Calculated properties

Cu5AuZn7 [Imm2]
functional: DFT-r2SCAN
energy above the hull (EAH): 65 meV/atom
cohesive energy (E_coh): 2.62 eV per atom
density of states at the Fermi energy: 0.25 per eV per atom
bare electronic specific heat coefficient γ: 7.7 mJ/(mol K²)
density: 9.16 g/cm3
formation enthalpy with spin-orbit coupling: -0.070 eV per atom

Sc4RhPdGa2 [R-3m]
functional: DFT-r2SCAN
energy above the hull (EAH): 38 meV/atom
cohesive energy (E_coh): 4.72 eV per atom
density of states at the Fermi energy: 0.54 per eV per atom
bare electronic specific heat coefficient γ: 10.24 mJ/(mol K²)
density: 6.08 g/cm3

YAg2Ga2 [P4/nmm]
functional: DFT-r2SCAN
energy above the hull (EAH): 115 meV/atom
cohesive energy (E_coh): 3.46 eV per atom
density of states at the Fermi energy: 0.47 per eV per atom
bare electronic specific heat coefficient γ: 5.50 mJ/(mol K²)
density: 7.50 g/cm3

HfVGe [I4/mmm]
functional: DFT-r2SCAN
energy above the hull (EAH): 0.0 meV/atom
cohesive energy (E_coh): 5.66 eV per atom
density of states at the Fermi energy: 0.33 per eV per atom
bare electronic specific heat coefficient γ: 2.31 mJ/(mol K²)
density: 10.06 g/cm3
formation enthalpy with spin-orbit coupling: -0.692 eV per atom

TiMnCoGa [Pmmm]
functional: DFT-r2SCAN
energy above the hull (EAH): 114 meV/atom
cohesive energy (E_coh): 4.17 eV per atom
density of states at the Fermi energy: 0.27 per eV per atom
bare electronic specific heat coefficient γ: 2.56 mJ/(mol K²)
density: 7.32 g/cm3

Y2Cu4P5 [I4/mmm]
functional: DFT-r2SCAN
energy above the hull (EAH): 42 meV/atom
cohesive energy (E_coh): 4.44 eV per atom
density of states at the Fermi energy: 0.25 per eV per atom
bare electronic specific heat coefficient γ: 6.5 mJ/(mol K²)
density: 5.54 g/cm3

Mg2FePt5 [Pbam]
functional: DFT-r2SCAN
energy above the hull (EAH): 2 meV/atom
cohesive energy (E_coh): 5.19 eV per atom
density of states at the Fermi energy: 0.50 per eV per atom
bare electronic specific heat coefficient γ: 9.36 mJ/(mol K²)
density: 14.99 g/cm3
formation enthalpy with spin-orbit coupling: -0.593 eV per atom

V8Ga [I4/mmm]
functional: DFT-r2SCAN
energy above the hull (EAH): 34 meV/atom
cohesive energy (E_coh): 4.56 eV per atom
density of states at the Fermi energy: 0.98 per eV per atom
bare electronic specific heat coefficient γ: 20.79 mJ/(mol K²)
density: 6.50 g/cm3

Ca2Au4ZnAl3 [P-4m2]
functional: DFT-r2SCAN
energy above the hull (EAH): 11 meV/atom
cohesive energy (E_coh): 3.66 eV per atom
density of states at the Fermi energy: 0.46 per eV per atom
bare electronic specific heat coefficient γ: 10.8 mJ/(mol K²)
density: 8.35 g/cm3
formation enthalpy with spin-orbit coupling: -0.672 eV per atom

USc2C3 [Immm]
functional: DFT-r2SCAN
energy above the hull (EAH): 0.0 meV/atom
cohesive energy (E_coh): 6.64 eV per atom
density of states at the Fermi energy: 0.10 per eV per atom
bare electronic specific heat coefficient γ: 1.50 mJ/(mol K²)
density: 7.32 g/cm3
formation enthalpy with spin-orbit coupling: -0.620 eV per atom

ordered Rb0.5K0.5MoN2 [I-4]
functional: DFT-r2SCAN
energy above the hull (EAH): 42 meV/atom
cohesive energy (E_coh): 4.54 eV per atom
density of states at the Fermi energy: 0.41 per eV per atom
bare electronic specific heat coefficient γ: 3.84 mJ/(mol K²)
density: 4.16 g/cm3

SrAg5 [P6/mmm]
functional: DFT-r2SCAN
energy above the hull (EAH): 0.0 meV/atom
cohesive energy (E_coh): 2.87 eV per atom
density of states at the Fermi energy: 0.38 per eV per atom
bare electronic specific heat coefficient γ: 5.28 mJ/(mol K²)
density: 8.02 g/cm3
observed: density = 8.16 g/cm³ (hexagonal)

CaGa2Al [Cmcm]
functional: DFT-r2SCAN
energy above the hull (EAH): 102 meV/atom
cohesive energy (E_coh): 3.22 eV per atom
density of states at the Fermi energy: 0.34 per eV per atom
bare electronic specific heat coefficient γ: 3.20 mJ/(mol K²)
density: 4.26 g/cm3

Sc4AuC2S [P-6m2]
functional: DFT-r2SCAN
energy above the hull (EAH): 19 meV/atom
cohesive energy (E_coh): 5.84 eV per atom
density of states at the Fermi energy: 0.29 per eV per atom
bare electronic specific heat coefficient γ: 5.52 mJ/(mol K²)
density: 5.59 g/cm3
formation enthalpy with spin-orbit coupling: -1.125 eV per atom

VS2 [P63mc]
functional: r²SCAN+rVV10
energy above the hull (EAH): 30 meV/atom
cohesive energy (E_coh): 4.73 eV per atom
density of states at the Fermi energy: 0.13 per eV per atom
bare electronic specific heat coefficient γ: 0.93 mJ/(mol K²)
density: 3.57 g/cm3

MnRh4AgGa2 [P4/mmm]
functional: DFT-r2SCAN
energy above the hull (EAH): 104 meV/atom
cohesive energy (E_coh): 4.63 eV per atom
density of states at the Fermi energy: 0.56 per eV per atom
bare electronic specific heat coefficient γ: 10.56 mJ/(mol K²)
density: 10.53 g/cm3

Y3Mg3RhZn2 [P-62m]
functional: DFT-r2SCAN
energy above the hull (EAH): 43 meV/atom
cohesive energy (E_coh): 3.26 eV per atom
density of states at the Fermi energy: 1.14 per eV per atom
bare electronic specific heat coefficient γ: 24.12 mJ/(mol K²)
density: 4.76 g/cm3

TmCuSb2 [P4/nmm]
functional: DFT-r2SCAN
remark: 4f levels left out
energy above the hull (EAH): 16 meV/atom
density of states at the Fermi energy: 0.30 per eV per atom
bare electronic specific heat coefficient γ: 2.80 mJ/(mol K²)
density: 8.91 g/cm3
formation enthalpy with spin-orbit coupling: -0.640 eV per atom

TiCuSi2 [P4/nmm]
functional: DFT-r2SCAN
energy above the hull (EAH): 0.0 meV/atom
cohesive energy (E_coh): 4.91 eV per atom
density of states at the Fermi energy: 0.47 per eV per atom
bare electronic specific heat coefficient γ: 4.48 mJ/(mol K²)
density: 5.12 g/cm3

SrCuMnS3 [P21/m]
functional: DFT-r2SCAN
energy above the hull (EAH): 63 meV/atom
cohesive energy (E_coh): 4.19 eV per atom
density of states at the Fermi energy: 0.33 per eV per atom
bare electronic specific heat coefficient γ: 4.68 mJ/(mol K²)
density: 4.23 g/cm3

Y4Co3Ni [Pmm2]
functional: DFT-r2SCAN
energy above the hull (EAH): 39 meV/atom
cohesive energy (E_coh): 4.56 eV per atom
density of states at the Fermi energy: 0.45 per eV per atom
bare electronic specific heat coefficient γ: 8.40 mJ/(mol K²)
density: 5.93 g/cm3

ScNiZn4 [C2/m]
functional: DFT-r2SCAN
energy above the hull (EAH): 68 meV/atom
cohesive energy (E_coh): 2.70 eV per atom
density of states at the Fermi energy: 0.42 per eV per atom
bare electronic specific heat coefficient γ: 5.88 mJ/(mol K²)
density: 6.71 g/cm3

Mn3Rh [I4/mmm]
functional: DFT-r2SCAN
energy above the hull (EAH): 8 meV/atom
cohesive energy (E_coh): 4.10 eV per atom
density of states at the Fermi energy: 0.43 per eV per atom
bare electronic specific heat coefficient γ: 4.12 mJ/(mol K²)
density: 7.90 g/cm3

Th2CoC [Cmcm]
functional: DFT-r2SCAN
energy above the hull (EAH): 9 meV/atom
cohesive energy (E_coh): 6.35 eV per atom
density of states at the Fermi energy: 0.58 per eV per atom
bare electronic specific heat coefficient γ: 5.44 mJ/(mol K²)
density: 11.24 g/cm3
formation enthalpy with spin-orbit coupling: -0.313 eV per atom